Computed values

Compound  Symmetry  Theory  Constant-volume heat capacity (Cv, 50 K) [J/(mol K)]  Constant-volume heat capacity (Cv, 100 K) [J/(mol K)]  Constant-volume heat capacity (Cv, 200 K) [J/(mol K)]  Constant-volume heat capacity (Cv, 298 K) [J/(mol K)]  Constant-volume heat capacity (Cv, 600 K) [J/(mol K)]  Constant-volume heat capacity (Cv, 1000 K) [J/(mol K)]
NaCuSe  P4/nmm  DFT (r2SCAN)  31.5  56.4  69.3  72.3  74.1  74.7
PbN3Cl  P21/m, No. 11  DFT (r2SCAN)  36.5  66.0  87.0  96.0  109.0  116.5